First-principles data

* tetragonal LiBe$_{2}$AlO$_{4}$ (space group I$\bar{4}$, no. 82): r2SCAN mean atomic volume 8 Å3/atom
* orthorhombic Cs$_{2}$AgF$_{6}$ (space group Cmc2$_{1}$, no. 36): r2SCAN+rVV10 volumetric mass density 4.78 g/cm3, energy relative to competing phases -68 meV per atom, cohesive energy E$_{c}$ 3.19 eV/atom
* tetragonal ordered CdS$_{0.5}$Te$_{0.5}$ (space group P$\bar{4}$m2, no. 115), +0.75% biaxial strain in the (001) plane: r2SCAN calculated E$_{g}$ 1.0 eV
* Si displaced from its lattice site in GaP at +2.5% strain: PBE (frozen lattice) displacement threshold energy 8.74 eV, energy barrier to the displaced atom's return 1.36 eV
* tetragonal Nb$_{3}$Mn$_{8}$Al$_{5}$ (space group I4/mmm, no. 139): r2SCAN total magnetic moment per atom 1.4 μ_B/atom
* hexagonal LuBiF$_{6}$ (space group P$\bar{6}$m2, no. 187): HSE06 calculated min. direct gap 7.15 eV, volumetric mass density 8.53 g/cm3, energy relative to competing phases 104 meV per atom
* trigonal BaAg$_{2}$S$_{2}$ (space group P$\bar{3}$m1, no. 164): r2SCAN+rVV10, averaged at 300 K average effective mass of holes 0.81 mₑ
* Cr2MoO6 (space group P42/mnm): r2SCAN+U shear modulus 109.3 GPa, modulus of elasticity 282 GPa